Simulation summary

crystal; space group; case; theory; Sommerfeld constant [mJ/(mol K²)]
Ti9InGa2N3; P-3m1; -; PBEsol+DMFT; 41.96
Sc6IrCo5; Cmmm; -; PBEsol+DMFT; 20.92
Sc3Ni2Hg; P4/mmm; -; PBEsol+DMFT; 11.154
Mn3FePt2Al6; I4mm; -; PBEsol+DMFT; 97.20
Mg2Co2Ga3; C2/m; ε_biax = +2% in the (001) plane; PBEsol+DMFT; 13.629
AlCoSe3; Cmc21; -; PBEsol+DMFT; 1.775
Mn2Fe2Co; R3m; -; PBEsol+DMFT; 32.785
CrIr; Cmmm; -; PBEsol+DMFT; 6.930
IrNi3; Pm-3m; -; PBEsol+DMFT; 21.808
RbVOI4; C2/m; -; PBEsol+DMFT; 19.446
Co3Ni2AgIn2; R3m; -; PBEsol+DMFT; 127.52
PtCo2Ni2Al5; R3m; -; PBEsol+DMFT; 24.45
LaCoPdP2; -; slab model of the (110) surface, ~8 Å slab cut parallel to {100} of the tetragonal parent structure, with Fe occupying the outermost Co sites; PBEsol+DMFT; 20.780
TiNbZn6; P4/mmm; -; PBEsol+DMFT; 13.248
ZrTiGeSi3; C2; -; PBEsol+DMFT; 5.442
PdAu5Cu4; Cmmm; -; PBEsol+DMFT; 6.33
RbRuO3; R-3m; -; PBEsol+DMFT; 7.475
FeIrSe3; Cmc21; -; PBEsol+DMFT; 7.710
CaNi4Sb2; R-3m; -; PBEsol+DMFT; 13.048
anti-CdI2-type Ti2O; -; uniaxial strain ∥ [1-100]: +2%, transverse dimensions constant; PBEsol+DMFT; 3.078
Ni3CuPt2; C2/m; -; PBEsol+DMFT; 70.44
Au4InPd7; P-43m; -; PBEsol+DMFT; 13.25
RuIr7; Fm-3m; -; PBEsol+DMFT; 16.736
NbSnAs; P4/nmm; -; PBEsol+DMFT; 3.300
ZrVSi; P-62m; on the lattice of ZrTiSi; PBEsol+DMFT; 27.267
PtCoAl; C2/m; -; PBEsol+DMFT; 22.929
TiFe2Ga; Fm-3m; -0.75% biaxial strain in the (001) plane; PBEsol+DMFT; 23.352
Co2Ni3Cu2; I4mm; (100) slab, film 6.1 angstroms in thickness; PBEsol+DMFT; 174.23
ZrVW; Imma; -; PBEsol+DMFT; 10.341
KCaNb2O6; Cmmm; strained +3% in shear between [010] and [001]; PBEsol+DMFT; 6.25
CoRhAs2; Pmn21; -; PBEsol+DMFT; 6.884
Zr2TiSi2; P4/mbm; -; PBEsol+DMFT; 14.545